crystal, symmetry, method, computed band gap [eV]
TiSnPtS6, P3m1, r²SCAN+rVV10, 0.47